DFT results

We ran the Bethe-Salpeter equation for an X-ray absorption spectrum (on r2SCAN's bands) on rhombohedral Al6C3N2 (R-3m) and found that its N K-edge XANES first-peak cross section (BSE) is 1.79 Mb.